## SmZnSn (P63/mmc), (10-10) surface, ending in half a plane of Sm over ZnSn
r²SCAN results
outer atoms move out from slab middle (Sm): -0.32 Å

## CoF2 (P42/mnm), (100) surface, ending in F over Co
r2SCAN+U results
outer atoms move out from slab middle (F): 0.10 Å